Au2AgGa (I4/mmm), cell parameters taken from Pt2AgGa
functional: LDA
N(E) within ~0.2 eV of EF: 0.315 states/eV per atom

FeSb3(PO4)6 (R3)
functional: r2SCAN+U
⟨V_Bader⟩(Fe): 7.3 Å3
⟨V_Bader⟩(Sb): 8.4 Å3
⟨V_Bader⟩(P): 2.7 Å3
⟨V_Bader⟩(O): 15.8 Å3